Simulation summary

Crystal  Symmetry  System  Method  CBM depth below vacuum [eV]  measured
Ge₇Si₂₅(110) surface  P1  Ge₂Si₆-terminated, with 8 Si beneath, from the bulk band edges  DFT-r2SCAN  4.21  -
NiVBaAs₂(100) surface  I4̄m2  4.0 Å thick film  DFT-HSE06  3.79  -
phase III potassium nitrate(112̄0) surface  -  O-terminated, with KNO beneath, from the bulk band edges  DFT-r2SCAN  2.91  -
NbCaO₄(110) surface  P1̄  O-terminated, with O and CaNb beneath, from the bulk band edges  DFT-r2SCAN  2.90  -
MnSiF₆ (manganese fluorosilicate)  R3̄  (011̄2) slab, F-terminated, with 2 F beneath, from the bulk band edges  r²SCAN+U  2.69  -
MoLuO₄Br(011̄) surface  P1̄  O-terminated, with Br and Lu beneath, from the bulk band edges  DFT-r2SCAN  5.52  -
Zn₂HgMg₂Te₅(100) surface  Imm2  8.9 Å thick film  r²SCAN+rVV10  3.48  -
CuSnSbSe3  P21/m  (010) surface, 6.0 Å film  DFT-HSE06  4.04  -
WO₃ (tungsten trioxide)  Pbcn  (010) slab, O-terminated, with WO beneath, from the bulk band edges  DFT-HSE06  6.23  WO3 (P21/c): surface electron affinity 6.4 eV
GaBr₂ (gallium dibromide)  Pnna  (100) slab, Ga-terminated, with half a plane of Br and 2 Br beneath, from the bulk band edges  DFT-HSE06  2.82  -
SnPb₄S₃Se₂(010) surface  Cm  8.4 Å thick film  vdW-DF-cx  3.35  -
anti-K2NiF4-type Ba₄As₂O(101) surface  -  BaO-terminated, with Ba beneath, from the bulk band edges  DFT-HSE06  0.99  -
YInSe3  P21/m  (010) surface, 4.1 Å film  HSE12  3.69  -
In2AlSb3  I-4m2  (001) surface, ending in half a plane of In over Sb and Al, from the bulk band edges  r²SCAN+rVV10  3.84  -
TcP₃(201) surface  Pnma  P-terminated, with P, P and P beneath, from the bulk band edges  DFT-HSE06  4.76  -
NH4V(NH3)O(PO4)  P21  (10-1) surface, ending in HO over N, from the bulk band edges  r²SCAN+U+rVV10  3.02  -